rhombohedral Ni$_{3}$PtSc$_{4}$ in R-3m, No. 166 / DFT (r2SCAN) / volume of the conventional unit cell (hexagonal axes): 387.6 Å³ / number of formula units Z: 3 / volume per atom: 16.15 Å³
monoclinic SbSe$_{2}$ in C2/m, No. 12 / r2SCAN+rVV10 / volume of the conventional unit cell (Z = 8): 667.2 Å³
hexagonal PbSe$_{2}$Ta in P-6m2, No. 187 / DFT (r2SCAN) / volume of the conventional unit cell (Z = 1): 98.29 Å³
tetragonal AsCaRb in P4/nmm, No. 129 / rev-vdW-DF2 / volume of the conventional unit cell (6 atoms): 208.7 Å³ / volume per atom: 34.79 Å³
B2 CoFe / PET-OMat-S (machine-learned potential) / volume of the conventional unit cell: 22.95 Å³ / number of formula units Z: 1
monoclinic C$_{3}$N$_{4}$Si in Pm, No. 6 / DFT (PBEsol) / volume of the conventional unit cell (8 atoms): 59.48 Å³
Ge2S3Se in P3m1 / DFT (LDA) / volume of the conventional unit cell: 115.6 Å³ / number of formula units Z: 1
tetragonal HLi$_{4}$P in I4$_{1}$/a, No. 88 / DFT (PBEsol) / volume of the conventional unit cell: 335.0 Å³ / number of formula units Z: 4 / volume per atom: 13.96 Å³
monoclinic Ca$_{5}$In in C2/m, No. 12 / DFT (r2SCAN) / volume of the conventional unit cell (12 atoms): 456.5 Å³
monoclinic strontium chromate(VI) / SCAN / volume of the conventional unit cell: 338.4 Å³ / number of formula units Z: 4
Ba2OsO6 in Fm-3m / DFT (r2SCAN) / volume of the conventional unit cell (36 atoms): 553.3 Å³
monoclinic B$_{6}$Ba$_{2}$H$_{4}$O$_{13}$ in P2$_{1}$, No. 4 / DFT (PBEsol) / volume of the conventional unit cell: 488.5 Å³ / number of formula units Z: 2
Y6C2PS3 in C2/m / DFT (PBEsol) / volume of the conventional unit cell: 464.4 Å³ / number of formula units Z: 2
tetragonal Ga$_{2}$ScZr$_{3}$ in P-4m2, No. 115 / DFT (PBEsol) / volume of the conventional unit cell: 119.7 Å³ / number of formula units Z: 1
monoclinic As$_{4}$BaCaMg$_{4}$ in P2/m, No. 10 / DFT (PBEsol) / volume of the conventional unit cell: 247.9 Å³ / number of formula units Z: 1
hexagonal CoNiTa in P6$_{3}$/mmc, No. 194 / MACE-MPA-0 (machine-learned potential) / volume of the conventional unit cell (6 atoms): 78.30 Å³
tetragonal BaCuGa$_{3}$ in I4mm, No. 107 / DFT (r2SCAN) / volume of the conventional unit cell: 212.9 Å³ / number of formula units Z: 2 / volume per atom: 21.29 Å³
rhombohedral Bi$_{3}$Ca$_{2}$Pt in R32, No. 155 / hybrid DFT (HSE06) / volume of the conventional unit cell (hexagonal axes, 36 atoms): 1051 Å³
Tl3(BH4)Br2 in P3m1 / DFT (r2SCAN) / volume of the conventional unit cell (10 atoms): 227.1 Å³
tetragonal ClMgN$_{3}$Zr$_{2}$ in P4/mmm, No. 123 / DFT (PBEsol) / volume of the conventional unit cell: 94.73 Å³ / number of formula units Z: 1 / volume per atom: 13.53 Å³
monoclinic barium disulfide in C2/c, No. 15 / r2SCAN+rVV10 / volume of the conventional unit cell (12 atoms): 350.4 Å³
trigonal Cd$_{4}$STe$_{5}$Zn$_{2}$ in P3m1, No. 156 / PET-OMAD-S (machine-learned potential) / volume of the conventional unit cell (Z = 1): 367.1 Å³
orthorhombic ordered Rb$_{0.25}$K$_{0.5}$Li$_{0.25}$Ge$_{0.5}$Si$_{0.5}$ in Pnma, No. 62 / DFT (r2SCAN) / volume of the conventional unit cell (32 atoms): 951.0 Å³
ReSe4Ti in Cmmm / rMS-RPBEl / volume of the conventional unit cell: 260.2 Å³ / number of atoms in the cell: 12